DFT results

YO (yttrium monoxide) [R-3m]
functional: DFT (r2SCAN)
elongation of the equilibrium shape: 1.31
flatness of the equilibrium shape: 1
share of the equilibrium shape on its main form of face: 56 %
mean surface energy of the equilibrium shape: 0.97 J/m²
formation energy of a 5 nm particle: -2.995 eV per atom
sphericity of the equilibrium shape: 0.92

Lu2C [Fd-3m]
functional: r2SCAN+D4
elongation of the equilibrium shape: 1
flatness of the equilibrium shape: 1
mean surface energy of the equilibrium shape: 1.22 J/m²
formation energy of a 5 nm particle: -0.262 eV per atom

Ba3U2N6 (barium uranium nitride) [I4/mmm]
functional: DFT (r2SCAN)
remark: with most of the surface rearranged
elongation of the equilibrium shape: 1
flatness of the equilibrium shape: 1.18
share of the equilibrium shape on its main form of face: 85 %
mean surface energy of the equilibrium shape: 0.49 J/m²
formation energy of a 5 nm particle: -1.145 eV per atom
sphericity of the equilibrium shape: 0.88

D019 GaTi3
functional: DFT (r2SCAN)
elongation of the equilibrium shape: 1.04
flatness of the equilibrium shape: 1
share of the equilibrium shape on its main form of face: 51 %
mean surface energy of the equilibrium shape: 2.09 J/m²
formation energy of a 5 nm particle: -0.083 eV per atom
sphericity of the equilibrium shape: 0.96

CdSb-type zinc monoarsenide
functional: r2SCAN+rVV10
remark: with most of the surface rearranged
elongation of the equilibrium shape: 1.06
flatness of the equilibrium shape: 1.06
share of the equilibrium shape on its main form of face: 57 %
mean surface energy of the equilibrium shape: 0.72 J/m²
formation energy of a 5 nm particle: -0.080 eV per atom
sphericity of the equilibrium shape: 0.93

intermetallic Gd2CoSn6 [Cmmm]
functional: DFT (r2SCAN)
elongation of the equilibrium shape: 1.03
flatness of the equilibrium shape: 1.01
share of the equilibrium shape on its main form of face: 25 %
mean surface energy of the equilibrium shape: 0.898 J/m²
formation energy of a 5 nm particle: -0.226 eV per atom
sphericity of the equilibrium shape: 0.95

NdPt3B (neodymium platinum boride) [P4mm]
functional: DFT (r2SCAN)
elongation of the equilibrium shape: 1
flatness of the equilibrium shape: 1.054
mean surface energy of the equilibrium shape: 1.42 J/m²
formation energy of a 5 nm particle: -0.776 eV per atom
sphericity of the equilibrium shape: 0.93

Cu2HgS2SnTe2 [C2]
functional: r2SCAN+rVV10
elongation of the equilibrium shape: 1.02
flatness of the equilibrium shape: 1.09
mean surface energy of the equilibrium shape: 0.47 J/m²
formation energy of a 5 nm particle: -0.162 eV per atom
sphericity of the equilibrium shape: 0.95

Y5TeSe4 [C2/m]
functional: r2SCAN+rVV10
elongation of the equilibrium shape: 1.01
flatness of the equilibrium shape: 1.02
mean surface energy of the equilibrium shape: 0.741 J/m²
formation energy of a 5 nm particle: -1.770 eV per atom

Zr2Fe3Si (zirconium iron silicide) [P6_3/mmc]
functional: DFT (r2SCAN)
elongation of the equilibrium shape: 1
flatness of the equilibrium shape: 1.01
share of the equilibrium shape on its main form of face: 32 %
mean surface energy of the equilibrium shape: 2.35 J/m²
formation energy of a 5 nm particle: -0.193 eV per atom
sphericity of the equilibrium shape: 0.98

YWB4 (yttrium tungsten boride) [Pbam]
functional: r2SCAN+rVV10
elongation of the equilibrium shape: 1.05
flatness of the equilibrium shape: 1.04
share of the equilibrium shape on its main form of face: 36 %
mean surface energy of the equilibrium shape: 2.855 J/m²
formation energy of a 5 nm particle: -0.408 eV per atom
sphericity of the equilibrium shape: 0.94

intermetallic La5Sn3 [P6_3/mcm]
functional: r2SCAN+rVV10
elongation of the equilibrium shape: 1
flatness of the equilibrium shape: 1.1
share of the equilibrium shape on its main form of face: 35 %
mean surface energy of the equilibrium shape: 0.979 J/m²
formation energy of a 5 nm particle: -0.580 eV per atom
sphericity of the equilibrium shape: 0.96